Computed values

SrMnAsO6 (P312) / r²SCAN+U / colour CIELAB (L*): 39 / colour CIELAB (a*): -6 / colour CIELAB (b*): -7 / colour CIELAB (C*): 9
monoclinic RbKMoCl4Br2 (C2, no. 5), under uniaxial strain of -2.4% in the [001] direction / PBEsol / magnetic moment: 0.2 μB/atom
orthorhombic ordered Ba0.5Ca0.5O (Pnma, no. 62), valence-band holes / r²SCAN + SOC / Seebeck coefficient at 300 K (doping 1e+18 per cm³): 595 μV/K / Seebeck coefficient at 300 K (doping 1e+19 per cm³): 398 μV/K / Seebeck coefficient at 300 K (doping 1e+20 per cm³): 211 μV/K / Seebeck coefficient at 300 K (doping 1e+21 per cm³): 77 μV/K
tetragonal Hf3SiO8 (I-42m, no. 121) / r2SCAN / density: 9.07 g/cm³ / energy above competing phases: 58 meV/atom / cohesive energy: 7.44 eV/atom
cubic Y3AlC (Pm-3m, no. 221) / r2SCAN / shear modulus: 69.5 GPa / Young's modulus: 163 GPa / Poisson ratio: 0.17 / density: 4.35 g/cm³ / hydrostatic bulk modulus: 83.6 GPa / universal anisotropy index: 0.02
monoclinic Sr6SeS5 (C2/m, no. 12), T/K = 300 / r²SCAN+rVV10 / lattice thermal conductivity: 8.3 W/(m K) / isotopically pure lattice thermal conductivity: 8.4 W/(m K) / lattice thermal conductivity in 100 nm grains: 4.5 W/(m K) / lattice thermal diffusivity: 5.9 mm²/s / isochoric heat capacity: 1.42 MJ/(m³ K) / heat capacity weighted anharmonic linewidth percent of frequency: 1.0
ZnAu2F8 (P21/c), at 300 K / r2SCAN / cubic forces at classical thermal displacements percent of harmonic: 17 / four phonon percent of heat carrying phonons scattering: 20 / tunnelling percent of conductivity: 24
WH (P63/mmc), -1.5% biaxial strain in the (0001) plane / HSE06 / volume: 9 Å³/atom
ScPt6Zn (P4/mmm) / HSE06 (remark: without LO-TO splitting) / highest zone-center phonon: 255 cm-1
tetragonal Li4US5 (I4/m, no. 87) / r2SCAN / hole mass (in the ab plane): 1.7 m_e / hole mass (along c): 1.8 m_e
cubic Ni6TiO8 (Fm-3m, no. 225) / r²SCAN+U+rVV10 / density: 6.03 g/cm³ / energy above competing phases: 57 meV/atom
(110)-oriented tetragonal Ti5Mn4Co surface (P4/mmm, no. 123), thickness t = 4.2 Å / PBEsol / density of states within about 0.2 eV of the Fermi level: 1.217 states/eV per atom / largest spin moment on one atom: 1.903 μB
orthorhombic Hg2GeO4 (Fddd, no. 70), antisite Ge on the Hg sublattice (Ge_Hg) / r²SCAN+rVV10 with HSE06 band edges (remark: further charges may be stable) / transition level above valence band (+2/+1): 2.11 eV / transition level below conduction band (+2/+1): 0.18 eV / transition level below conduction band (+1/0): 0.04 eV
triclinic C4H20MnN4O18V6 (P-1, no. 2) / r²SCAN+U+rVV10 / magnetisation: 0.11 T
rhombohedral SrIr12B6 (R-3m, no. 166) / r2SCAN / mean Bader charge (Sr): 1.49 e / mean Bader charge (Ir): -0.22 e / mean Bader charge (B): 0.19 e
BaAgAuSnSe4 (C2), at 300 K / r²SCAN+rVV10 / median speed (heat carriers along the best direction): 1.1 km/s / median lifetime (heat carriers along the best direction): 12 ps